Ruddlesden-Popper K3Ni2F7 / hybrid DFT (HSE06) / wavenumber of the most intense infrared band (HSE06): 421 1/cm / maximum IR mode intensity calculated with HSE06: 696 km/mol per formula unit / HSE06 total integrated infrared absorption intensity per unit volume: 13.17 km/mol per Å³ / fraction of the total IR intensity in the strongest line (HSE06): 31 % / ω_max(Γ) in HSE06 without LO-TO splitting: 446 1/cm
NiSeO4 (Cmcm) / hybrid DFT (HSE06) / wavenumber of the most intense infrared band (HSE06): 785 1/cm / maximum IR mode intensity calculated with HSE06: 780 km/mol per formula unit / HSE06 total integrated infrared absorption intensity per unit volume: 39.98 km/mol per Å³ / fraction of the total IR intensity in the strongest line (HSE06): 27 % / ω_max(Γ) in HSE06 without LO-TO splitting: 971 1/cm